DFT results

Ba2ScRuO6 (Fm-3m) by r2SCAN+SOC → magnetic anisotropy constant K 0.15 MJ/m³, MCA energy 0.13 meV per magnetic atom
AgGaCr4S8 (F-43m) by r2SCAN+SOC → magnetic anisotropy constant K -0.043 MJ/m³
Ti$_{4}$VTe$_{8}$ (R$\bar{3}$m, rhombohedral) by r2SCAN+SOC → magnetic anisotropy constant K -0.84 MJ/m³, MCA energy -0.90 meV per magnetic atom
CrMn$_{2}$ZnN (P4/mmm, tetragonal) by r2SCAN+SOC → magnetic anisotropy constant K -0.52 MJ/m³, MCA energy -0.067 meV per magnetic atom
Hg$_{2}$MnTe$_{3}$ (P3m1, trigonal) by r2SCAN+SOC → magnetic anisotropy constant K 0.15 MJ/m³, MCA energy 0.19 meV per magnetic atom
Ni3Pt4Zn (I4/mmm) by r2SCAN+SOC → magnetic anisotropy constant K -6.74 MJ/m³, MCA energy -1.5 meV per magnetic atom, spin magnetization 0.41 T
FeAl$_{6}$Ge$_{2}$ (P$\bar{6}$2m, hexagonal) by r2SCAN+SOC → magnetic anisotropy constant K 0.037 MJ/m³, MCA energy 0.033 meV per magnetic atom
Hf3Mn2Au (P4/mmm) by r2SCAN+SOC → magnetic anisotropy constant K 5.07 MJ/m³, MCA energy 1.7 meV per magnetic atom
Zr$_{2}$Fe$_{2}$Co$_{15}$ (R$\bar{3}$m, rhombohedral) by r2SCAN+SOC → magnetic anisotropy constant K 1.48 MJ/m³, MCA energy 0.13 meV per magnetic atom, magnetic anisotropy field H$_{K}$ 2.5 T, magnetic hardness parameter κ 0.93, upper limit of the energy product 430 kJ/m³, spin magnetization 1.47 T
V$_{2}$MnGa$_{2}$ (C2/m, monoclinic) by r2SCAN+SOC → magnetic anisotropy constant K 0.43 MJ/m³, MCA energy 0.062 meV per magnetic atom
V2Te3 (R-3c) by r2SCAN+SOC → magnetic anisotropy constant K 4.20 MJ/m³, MCA energy 1.7 meV per magnetic atom, magnetic anisotropy field H$_{K}$ 28 T, magnetic hardness parameter κ 6.11, upper limit of the energy product 28 kJ/m³, spin magnetization 0.38 T
ScCrAl5 (P4/mmm) by r2SCAN+SOC → magnetic anisotropy constant K 0.033 MJ/m³, MCA energy 0.025 meV per magnetic atom
La$_{2}$MnNi$_{3}$P$_{4}$ (P$\bar{4}$m2, tetragonal) by r2SCAN+SOC → magnetic anisotropy constant K -0.25 MJ/m³, MCA energy -0.25 meV per magnetic atom
technetium(III) bromide (Pmmn, orthorhombic) by r2SCAN+SOC → magnetic anisotropy constant K 0.11 MJ/m³, MCA energy 0.077 meV per magnetic atom
MgNi9Al2 (P4/mmm) by r2SCAN+SOC → magnetic anisotropy constant K 0.019 MJ/m³, MCA energy 0.0017 meV per magnetic atom, spin magnetization 0.27 T
NiCo$_{2}$O$_{6}$ (C2/m, monoclinic) by r2SCAN+SOC → magnetic anisotropy constant K 0.47 MJ/m³, MCA energy 0.13 meV per magnetic atom
Ca3Fe2Ge4 (C2/m) by r2SCAN+SOC → magnetic anisotropy constant K 0.080 MJ/m³, MCA energy 0.046 meV per magnetic atom
AuCrS2 (R-3m) by r2SCAN+SOC → magnetic anisotropy constant K -0.53 MJ/m³, MCA energy -0.26 meV per magnetic atom
Zr2Co3Ga4 (Fmmm) by r2SCAN+SOC → magnetic anisotropy constant K 0.21 MJ/m³, MCA energy 0.059 meV per magnetic atom
Ti2Fe3Pt4 (C2/m) by r2SCAN+SOC → magnetic anisotropy constant K 2.68 MJ/m³, MCA energy 0.72 meV per magnetic atom, magnetic anisotropy field H$_{K}$ 8.7 T, magnetic hardness parameter κ 2.37, upper limit of the energy product 119 kJ/m³, spin magnetization 0.77 T
SrMn$_{2}$As$_{2}$ (I4/mmm, tetragonal) by r2SCAN+SOC → magnetic anisotropy constant K 0.49 MJ/m³
Ba$_{3}$Fe$_{2}$PtO$_{9}$ (P6$_{3}$mc, hexagonal) by r2SCAN+SOC → magnetic anisotropy constant K -0.85 MJ/m³, MCA energy -0.53 meV per magnetic atom
SrMnIrAs$_{2}$ (I$\bar{4}$m2, tetragonal) by r2SCAN+SOC → magnetic anisotropy constant K 5.01 MJ/m³, MCA energy 3.2 meV per magnetic atom
Ir$_{2}$FeGa (I4/mmm, tetragonal) by r2SCAN+SOC → magnetic anisotropy constant K 7.60 MJ/m³, MCA energy 2.6 meV per magnetic atom, magnetic anisotropy field H$_{K}$ 20 T, magnetic hardness parameter κ 3.16, upper limit of the energy product 190 kJ/m³, spin magnetization 0.98 T
W$_{2}$CrRh$_{9}$ (P4/mmm, tetragonal) by r2SCAN+SOC → magnetic anisotropy constant K 0.68 MJ/m³, MCA energy 0.71 meV per magnetic atom, spin magnetization 0.18 T
SrMn$_{2}$P$_{2}$ (I4/mmm, tetragonal) by r2SCAN+SOC → magnetic anisotropy constant K 0.43 MJ/m³, MCA energy 0.13 meV per magnetic atom
MgMnPt4Al2 (R-3m) by r2SCAN+SOC → magnetic anisotropy constant K 3.34 MJ/m³, MCA energy 2.5 meV per magnetic atom, magnetic anisotropy field H$_{K}$ 19 T, magnetic hardness parameter κ 4.62, upper limit of the energy product 39 kJ/m³, spin magnetization 0.44 T
MnAsO4 (Cmmm) by r2SCAN+SOC → magnetic anisotropy constant K 1.80 MJ/m³, MCA energy 0.68 meV per magnetic atom
FePd$_{9}$Cu$_{2}$ (P4/mmm, tetragonal) by r2SCAN+SOC → magnetic anisotropy constant K -0.66 MJ/m³, MCA energy -0.71 meV per magnetic atom
RhPd$_{3}$ (I4/mmm, tetragonal) by r2SCAN+SOC → magnetic anisotropy constant K 1.33 MJ/m³, MCA energy 0.49 meV per magnetic atom, magnetic anisotropy field H$_{K}$ 6.5 T, magnetic hardness parameter κ 2.50, upper limit of the energy product 53 kJ/m³, spin magnetization 0.52 T
Y$_{2}$Ru$_{3}$Ga$_{4}$ (Fmmm, orthorhombic) by r2SCAN+SOC → magnetic anisotropy constant K 0.95 MJ/m³, MCA energy 0.32 meV per magnetic atom
Cu$_{2}$MnSiTe$_{4}$ (I$\bar{4}$2m, tetragonal) by r2SCAN+SOC → magnetic anisotropy constant K 0.20 MJ/m³, MCA energy 0.26 meV per magnetic atom